compound & symmetry & theory & result \\
\hline
MgMnCu4In2 & P4/mmm & r2SCAN meta-GGA & density of electronic states at εF 0.25 per eV per atom \\
barium lead sulfide BaPb3S4 & Cmmm & r2SCAN meta-GGA & cell length a 8.613 Å; b-axis length 12.17 Å; c 4.309 Å; density 6.525 g/cm³; average nearest-neighbour interatomic distance 3.016 Å \\